Computed values

| compound | space group | functional | result |
|---|---|---|---|
| Li4AlH3O2 | R-3m, No. 166 | r2SCAN+D4 | volume of the conventional unit cell (hexagonal axes, Z = 3) 240.0 Å³ |
| CaZnSSe | R3m, No. 160 | DFT (LDA) | cell volume V (hexagonal axes, Z = 3) 306.5 Å³ |